At the TM level, TiAgB [Cmcm] shows a conventional cell volume of 148.8 Å³, a number of formula units Z of 4 and a volume per atom of 12.40 Å³. At the DFT (r2SCAN) level, Zr2NiSbP [P63/mmc] shows a conventional cell volume of 184.3 Å³, a number of formula units Z of 2 and a volume per atom of 18.43 Å³. At the PET-OMAD-S (machine-learned potential) level, GeTiO$_{4}$ [P2/c] shows a conventional cell volume of 116.2 Å³ and a number of formula units Z of 2. According to GFN1-xTB (tight binding), In$_{2}$PAs [P3m1] has a conventional cell volume (4 atoms) of 109.0 Å³. At the r2SCAN+D3(BJ) level, NbWS$_{4}$ [R3m] shows a conventional cell volume (hexagonal axes, 18 atoms) of 332.2 Å³. According to DFT (PBE), Dy$_{4}$Fe$_{7}$P$_{2}$ [Pbam] has a conventional cell volume of 435.2 Å³, a number of formula units Z of 2 and a volume per atom of 16.74 Å³. At the PBE+D3 level, monoclinic NdPO$_{4}$ shows a conventional cell volume of 296.2 Å³ and a number of atoms in the cell of 24. According to r2SCAN+rVV10, UIr$_{3}$B$_{2}$ [P6/mmm] has a conventional cell volume (Z = 1) of 80.46 Å³. According to DFT (PBEsol), Mg2Sn2SbPAs2 [P1] has a conventional cell volume of 452.9 Å³ and a number of formula units Z of 2. According to DFT (PBEsol), CoNi [Imma] has a conventional cell volume of 165.7 Å³ and a number of atoms in the cell of 16. At the r2SCAN+rVV10 level, PmBiO$_{2}$Br$_{2}$ [P4mm] shows a conventional cell volume of 122.4 Å³ and a number of atoms in the cell of 6. According to DFT-LDA, Y$_{2}$Sc$_{5}$N$_{7}$ [R-3m] has a conventional cell volume (hexagonal axes, 42 atoms) of 492.9 Å³. According to r2SCAN+D3(BJ)-ATM, C$_{16}$H$_{10}$O$_{4}$S$_{10}$ [P-1] has a conventional cell volume (80 atoms) of 1074 Å³. According to MACE-MPA-0 (machine-learned potential), rutile-type CaBr$_{2}$ [P4$_{2}$/mnm] has a conventional cell volume of 207.9 Å³ and a number of atoms in the cell of 6. According to DFT (PBEsol), TiPtGe [P2$_{1}$/m] has a conventional cell volume (6 atoms) of 91.22 Å³ and a volume per atom of 15.20 Å³. According to DFT-LDA, IrRu$_{4}$Ni$_{3}$ [P2/m] has a conventional cell volume (8 atoms) of 98.06 Å³ and a volume per atom of 12.26 Å³. According to DFT (r2SCAN), La3Mn4Sn4 [Immm] has a conventional cell volume (Z = 2) of 546.0 Å³. At the HSE06+D3 level, GaSF [P3m1] shows a conventional cell volume of 58.76 Å³, a number of formula units Z of 1 and a volume per atom of 19.59 Å³. According to GFN1-xTB (tight binding), zinc-blende BP [F-43m] has a conventional cell volume of 95.74 Å³, a number of formula units Z of 4 and a volume per atom of 11.97 Å³. At the DFT (r2SCAN) level, La$_{3}$GeS$_{2}$ [C2/c] shows a conventional cell volume of 658.2 Å³ and a number of formula units Z of 4. At the PET-OMat-S (machine-learned potential) level, CaAgCuSi2 [F222] shows a conventional cell volume of 357.5 Å³, a number of atoms in the cell of 20 and a volume per atom of 17.88 Å³. At the SevenNet-0 (machine-learned potential) level, YInAl$_{2}$O$_{6}$ [Cm] shows a conventional cell volume (20 atoms) of 234.3 Å³. According to DFT (PBEsol), Sn2ZrNbO6 [R3m] has a conventional cell volume (hexagonal axes) of 419.6 Å³ and a number of formula units Z of 3. At the DFT (PBEsol) level, MgTaRu$_{2}$ [Fm-3m] shows a conventional cell volume of 237.1 Å³ and a number of atoms in the cell of 16.